Q: What does r2SCAN give for TiNb2Zn6 in P6/mmm?
A: The imaginary dielectric function ε2 (interband only) at 3 eV is 9.4 and the imaginary dielectric function ε2 (interband only) at 5 eV is 12.